Computed values

Q: What does HSE give for Ti4MoWNi2 [P4/mmm]?
A: The unit-cell volume is 117.0 Å³ and the number of formula units Z is 1.

Q: What does DFT-LDA give for CuAl3 intermetallic [#139]?
A: The cell volume (Z = 2) is 114.9 Å³ and the volume per atom is 14.36 Å³.

Task: estimate the r²SCAN result for neodymium scandium oxide (NdScO3) [#62].
Answer: cell volume (Z = 4) 259.4 Å³

Q: What does HSE06+D3(BJ) give for BiSbTe3 [#10]?
A: The unit cell volume is 313.3 Å³ and the number of atoms in the cell is 10.

Task: estimate the PET-MAD-S 1.6 (machine-learned potential) result for MgZr2Sn intermetallic [#123].
Answer: cell volume V 86.83 Å³ and number of formula units Z 1

Q: What does r²SCAN give for cubic strontium difluoride?
A: The volume of the unit cell is 194.8 Å³ and the number of formula units Z is 4.

Q: What does OFR2 give for Al2In2CaBaTe8 [#89]?
A: The cell volume V is 479.8 Å³ and the number of formula units Z is 1.

Task: estimate the r²SCAN result for LaLuO2 (lanthanum lutetium oxide) [#166].
Answer: conventional cell volume (hexagonal axes, 12 atoms) 180.6 Å³

Task: estimate the r2SCAN+rVV10 result for CuInZrTe4 (copper indium zirconium telluride) [#6].
Answer: unit cell volume 440.3 Å³ and number of atoms in the cell 14

Task: estimate the r²SCAN result for VW [Pm-3m].
Answer: unit-cell volume (Z = 1) 28.83 Å³

Q: What does GGA-PBEsol give for Pt3Te2 [Cmcm]?
A: The unit-cell volume (20 atoms) is 396.6 Å³.

Task: estimate the HISS result for MgZr2Pt9 [P4/mmm].
Answer: unit cell volume 187.6 Å³ and number of atoms in the cell 12

Task: estimate the HSE12s result for ZrTaCGe [#187].
Answer: volume of the unit cell (Z = 2) 120.4 Å³

Q: What does GGA-PBEsol give for Hg8Be2Se6Te3S [#5]?
A: The unit-cell volume is 1100 Å³ and the number of formula units Z is 2.

Task: estimate the HSE06+D3(BJ) result for C14H9I [Pnma].
Answer: conventional cell volume 1062 Å³ and number of formula units Z 4

Q: What does MACE-MPA-0 (machine-learned potential) give for Cu2InGaO4 [P-3m1]?
A: The conventional cell volume is 103.6 Å³, the number of formula units Z is 1 and the volume per atom is 12.95 Å³.

Q: What does r²SCAN give for CaGaGe3 (calcium gallium germanide) [#11]?
A: The conventional cell volume (Z = 2) is 226.4 Å³.

Q: What does r2SCAN+SOC give for TiTaVC2 (titanium tantalum vanadium carbide) [#5]?
A: The cell volume V (Z = 2) is 119.9 Å³.

Task: estimate the GGA-PBEsol result for plutonium disilicide (PuSi2) [#191] (remark: not the ground state).
Answer: volume of the unit cell (3 atoms) 53.34 Å³

Task: estimate the HSE result for PbGe7 (lead germanide) [#115].
Answer: cell volume V 199.7 Å³ and number of formula units Z 1

Q: What does r2SCAN+U give for MoAc2SbO8 [#2]?
A: The unit cell volume (12 atoms) is 193.1 Å³.

Q: What does GGA-PBEsol give for nickel(II) metaphosphate (NiP2O6) [#2]?
A: The unit-cell volume (Z = 3) is 333.6 Å³.

Q: What does r²SCAN give for BaIn3Bi2 intermetallic [#12]?
A: The conventional cell volume (Z = 4) is 802.0 Å³.

Q: What does PET-OMat-S (machine-learned potential) give for LaSi2 [P6/mmm]?
A: The volume of the unit cell (Z = 1) is 64.76 Å³.